rhombohedral Mg3WO6 (R3) was studied in MS2, where its unit cell volume (hexagonal axes) equals 314.6 Å³, its number of formula units Z equals 3 and its volume per atom equals 10.49 Å³.

Within DFT (PBEsol), orthorhombic Al3GaN2As2 (Cmm2) is found to have a unit-cell volume of 252.7 Å³ and a number of formula units Z of 2.

trigonal VWCl6 (P-31m) was studied in r2SCAN+U+rVV10, where its volume of the conventional unit cell (8 atoms) equals 197.0 Å³.

Within r2SCAN meta-GGA, Fe2SeS3 (R-3) is found to have a unit cell volume (hexagonal axes) of 500.8 Å³ and a number of atoms in the cell of 36.

cubic Cr3Si (Fm-3m) was studied in r2SCAN meta-GGA (remark: doubtful), where its conventional cell volume (Z = 4) equals 193.0 Å³ and its volume per atom equals 12.06 Å³.

FeGa2S4 (P-3m1) was studied in vdW-DF-cx, where its volume of the conventional unit cell (Z = 1) equals 129.2 Å³ and its volume per atom equals 18.46 Å³.

D019 YAl3 (P63/mmc) was studied in r2SCAN meta-GGA, where its volume of the unit cell equals 156.5 Å³ and its number of atoms in the cell equals 8.

Within DFT-LDA, tetragonal KLiHgS2 (I-4m2) is found to have a volume of the conventional unit cell (10 atoms) of 212.3 Å³.

Within MACE-MPA-0 (machine-learned potential), orthorhombic In4GaAs3Bi2 (Imm2) is found to have a volume of the conventional unit cell of 518.1 Å³, a number of atoms in the cell of 20 and a volume per atom of 25.91 Å³.

Nb5In3 (Cmmm) was studied in HSE06 hybrid DFT, where its volume of the conventional unit cell equals 303.1 Å³ and its number of formula units Z equals 2.

NaBeP (Pnma) was studied in r2SCAN meta-GGA, where its unit-cell volume equals 176.4 Å³, its number of formula units Z equals 4 and its volume per atom equals 14.70 Å³.

Within r2SCAN meta-GGA, tetragonal Ag2ScGaS4 (I-42m) is found to have a unit cell volume of 364.7 Å³ and a number of atoms in the cell of 16.

orthorhombic Ca2PbO4 (Pbam) was studied in r2SCAN meta-GGA, where its volume of the unit cell (Z = 2) equals 193.2 Å³.

PdNi2Al (P4/mmm) was studied in HSE12 (remark: doubtful: the cell isn't fully relaxed), where its cell volume V equals 51.14 Å³ and its number of formula units Z equals 1.

Within r2SCAN+rVV10, triclinic InBrCl2 (P-1) is found to have a cell volume of 223.6 Å³ and a number of atoms in the cell of 8.

Within DFT-LDA, trigonal CoCl3 (P-31m) is found to have a cell volume (8 atoms) of 152.4 Å³ and a volume per atom of 19.05 Å³.

Within PET-OMat-S (machine-learned potential), tetragonal Zr4Ti4CuAg3 (I4mm) is found to have a unit cell volume of 454.2 Å³ and a number of formula units Z of 2.

Within r2SCAN meta-GGA, tetragonal AuZnAl4 (I41/amd) is found to have a conventional cell volume of 422.2 Å³ and a number of formula units Z of 4.

Within r2SCAN meta-GGA, triclinic LaZrO2 (P1) is found to have a unit cell volume of 1271 Å³ and a number of formula units Z of 19.

body-centered cubic Ag was studied in DFT (PBEsol), where its conventional cell volume equals 33.47 Å³ and its number of atoms in the cell equals 2.

monoclinic C3H3S2I (P21/m) was studied in r2SCAN+D4, where its conventional cell volume (Z = 2) equals 308.2 Å³.

orthorhombic Li2HOCl (Pnma) was studied in SevenNet-l3i5 (machine-learned potential), where its unit-cell volume equals 306.9 Å³ and its number of atoms in the cell equals 20.

tetragonal Ti6Fe2Co3Ir (I4mm) was studied in r2SCAN meta-GGA (remark: doubtful), where its unit cell volume (Z = 2) equals 326.9 Å³.

Within r2SCAN+rVV10, monoclinic AgMgGaTe3 (Cm) is found to have a cell volume (12 atoms) of 376.4 Å³ and a volume per atom of 31.37 Å³.

rhombohedral Ag4Cu3Al (R3m) was studied in SevenNet-0 (machine-learned potential), where its unit cell volume (hexagonal axes) equals 374.4 Å³ and its number of formula units Z equals 3.

Hg6S3Se2Te (P-4m2) was studied in PET-OMat-S (machine-learned potential), where its volume of the unit cell (12 atoms) equals 357.9 Å³.

Mg6AuGa (I4/mmm) was studied in r2SCAN meta-GGA, where its cell volume V (16 atoms) equals 319.9 Å³.

triclinic AgBSe2 (P-1) was studied in r2SCAN+rVV10, where its unit cell volume equals 184.3 Å³, its number of formula units Z equals 2 and its volume per atom equals 23.04 Å³.

Cu3PAs (Cmme) was studied in DFT (PBE), where its volume of the conventional unit cell equals 333.5 Å³ and its number of formula units Z equals 4.

tetragonal Ca2MgAu3Zn4 (P-4m2) was studied in r2SCAN meta-GGA, where its volume of the conventional unit cell equals 199.7 Å³ and its number of formula units Z equals 1.

Within r2SCAN meta-GGA, rhombohedral Cs2YNpO6 (R-3m) is found to have a volume of the conventional unit cell (hexagonal axes, 60 atoms) of 1114 Å³.

tetragonal Hf2NiGa (P4/mmm) was studied in MACE-MPA-0 (machine-learned potential), where its unit cell volume equals 68.78 Å³ and its number of formula units Z equals 1.